Ti2CoIr2AuAl2 (P-4m2, no. 115); DFT-r2SCAN; N(EF): 0.52 per eV per atom
LaFe2PaO8 (I-4m2, no. 119); r2SCAN+U; atomic volume: 14.2 Å³/atom
Y2Au3In (Fmmm, no. 69); DFT-r2SCAN; bare intraband plasma frequency ħω_p: 4.40 eV; minimum Drude plasma frequency over polarization directions: 3.99 eV; lowest bulk plasmon energy: 11.93 eV; quasi-static Q_LSPR (−ε1/ε2) at 633 nm: 0.12; total solar absorptance of an opaque surface: 40 %; T_lum (film thickness 10 nm): 36 %
BeSnGe2P4 (I-4); DFT-r2SCAN; atomic volume: 20.7 Å³/atom
B3 aluminum arsenide, biaxial ε∥ = +2%, (111) plane; DFT-r2SCAN; frequency of the lowest Γ-point optical mode (negative values denote imaginary frequencies): 341.5 cm^-1; ⟨ε∞⟩: 8.368; isotropically averaged refractive index n(λ → ∞): 2.893; birefringence Δn (ne − no): -0.044 [experimental value: unstrained AlAs (F-43m): refractive index = 3.18 (near the band-gap wavelength); unstrained AlAs (zincblende, F-43m): electronic permittivity = 8.16]
LaVO3 (Imma); r2SCAN+U; ρ: 6.53 g/cm³
TcCCl7 (P-1); r2SCAN+rVV10; atomic volume: 23.5 Å³/atom
C14H16Cl2N4O4 (C2/c, no. 15); r2SCAN + SOC; SOC-induced valence-band spin splitting: 0.00 meV; linear spin-splitting coefficient for holes: 0.00 eV Å; spin-orbit-induced spin splitting in the conduction band: 0.00 meV; spin-splitting parameter α of the conduction band: 0.00 eV Å
BaMg2O3 (Immm); DFT-r2SCAN; calculated band gap: 3.75 eV
LiRuC2O6 (R-3); DFT-HSE06; elastic tensor component C44: 28.69 GPa; largest single-site spin moment (m_max): 0.741 Bohr magnetons; Poisson's ratio (Voigt–Reuss–Hill average): 0.265; longitudinal acoustic velocity (polycrystalline average): 5.958 km/s; aggregate shear-wave velocity VS: 3.370 km/s; θD from the mean sound velocity: 530.6 K
SrNiAl9 (P63/mmc, no. 194); DFT-r2SCAN; bulk resistivity times mean free path along the axis where the product is largest: 19.0 ×10⁻¹⁶ Ω m²
Ti2V2O7 (C2/m, no. 12); DFT-HSE06; ion-clamped dielectric constant: 4.61; index of refraction (n): 2.15; optical anisotropy Δn: 0.091; reflectivity below the band gap: 0.133; electronic contribution to the polarizability: 17.4 Å³ per formula unit